First-principles data

| crystal | functional | remark | electron barrier [eV] | hole barrier [eV] |
|---|---|---|---|---|
| Bi3Se4(0001) (R-3m) contact to MoO3(100) (Pnma) | r2SCAN+rVV10 with HSE06 band edges | this method failed a lab check: a barrier's change between two metals on one substrate | 0.286 | 2.92 |